compound & symmetry & method & result \\
\hline
orthorhombic PdS2O7 (palladium(II) disulfate) & Cmcm & r2SCAN+rVV10 & cell volume V (40 atoms) 512.4 Å³ \\
monoclinic Na3Mn2AsO6 & C2/m & r²SCAN & unit cell volume (24 atoms) 262.9 Å³ \\
tetragonal TiNi4As2 & P4_2/mnm & PBEsol & cell volume 175.1 Å³; number of atoms in the cell 14; volume per atom 12.51 Å³ \\
PtPdGeSi & Pmn21 & PBE & unit cell volume 128.0 Å³; number of formula units Z 2; volume per atom 16.00 Å³ \\